Within r2SCAN with HSE06 band edges, an AuAl2/BP(110) stack (remark: this method failed a lab check: a barrier's change between two contacts on one III–V crystal; this method failed a lab check: a barrier's change between two nitrides or other such compounds on Si or Ge) is found to have an electron barrier of 1.42 eV and a hole barrier of 0.52 eV.
the a-P0.9Tb0.1O2.4/GaN interface was studied in r2SCAN with hybrid band edges (remark: a learned potential made the glass; this method failed a lab check: barrier for electrons; 4f levels left out), where its electron barrier equals 5.172 eV.
TiSi2(010) (Fddd) on top of Te2SO7(010) (Pmn2_1) was studied in r2SCAN+rVV10 with HSE06 band edges (remark: this method failed a lab check: a barrier's change between two metals on one substrate), where its electron barrier equals 0.42 eV and its hole barrier equals 4.40 eV.
Within r2SCAN+rVV10 with HSE06 band edges, Co2MnGe(110) (Fm-3m) on top of CuCrO2(01-12) (R-3m) (remark: this method failed a lab check: a barrier's change between two metals on one substrate) is found to have an electron barrier of 1.86 eV and a hole barrier of 1.40 eV.
a Ta2Si/Si(100) stack, with segregated Se was studied in r2SCAN with HSE06 band edges (remark: this method failed its lab check), where its electron barrier equals 0.21 eV and its hole barrier equals 0.91 eV.
Fm-3m NdTe(100) on Fm-3m SrO(100) was studied in r2SCAN+rVV10 with HSE06 band edges (remark: this method failed a lab check: a barrier's change between two metals on one substrate; 4f levels left out), where its electron barrier equals 0.76 eV and its hole barrier equals 4.02 eV.
Rh2Si on BP(001) was studied in r2SCAN with HSE06 band edges (remark: this method failed a lab check: a barrier's change between two contacts on one III–V crystal; this method failed a lab check: a barrier's change between two nitrides or other such compounds on Si or Ge), where its electron barrier equals 1.31 eV and its hole barrier equals 0.64 eV.
monolayer MoSSe (S side down) on Mo(110) was studied in r2SCAN+rVV10 with HSE06 band edges (remark: this method failed a lab check: a barrier's change between two contacts, against spectra), where its electron barrier equals 0.667 eV and its hole barrier equals 1.281 eV.